Simulation summary

At the r²SCAN level, K2BiUO6 (space group P4/m, no. 83) shows a unit-cell volume (Z = 2) of 314.4 Å³.

At the PBEsol level, ZrTe (space group Fm-3m, no. 225) shows a unit cell volume of 193.8 Å³ and a number of atoms in the cell of 8.

At the WC level, Ba2AuAs (space group R-3m, no. 166) shows a unit cell volume (hexagonal axes, 12 atoms) of 434.9 Å³.

At the LDA level, RbKAuP (space group P2_1/m, no. 11) shows a volume of the unit cell of 216.7 Å³, a number of atoms in the cell of 8 and a volume per atom of 27.09 Å³.

At the r²SCAN level, rock-salt GaP (space group Fm-3m) shows a unit cell volume of 133.9 Å³ and a number of atoms in the cell of 8.

According to PBE+D3, ordered Ga0.5Al0.5As (space group P3m1, no. 156) has a unit-cell volume of 93.36 Å³ and a number of atoms in the cell of 4.

According to PBEsol, Ti2Ag3 (space group Cmcm, no. 63) has a unit cell volume of 329.3 Å³, a number of formula units Z of 4 and a volume per atom of 16.47 Å³.

At the PBEsol level, Ga3AlN4 (space group Cm, no. 8) shows a unit cell volume of 188.5 Å³, a number of formula units Z of 2 and a volume per atom of 11.78 Å³.

According to r²SCAN+U+rVV10, CrSbO4 (space group I4_1md, no. 109) has a unit cell volume of 258.0 Å³, a number of formula units Z of 4 and a volume per atom of 10.75 Å³.

According to r²SCAN, ScCoGe3 (space group Cmmm, no. 65) has a cell volume (20 atoms) of 335.0 Å³.

According to PBEsol, CuGaSTe (space group C2, no. 5) has a volume of the unit cell (Z = 4) of 359.4 Å³.

At the MACE-MPA-0 (machine-learned potential) level, Li2Ga2STe3 (space group C2, no. 5) shows a cell volume V of 443.9 Å³ and a number of formula units Z of 2.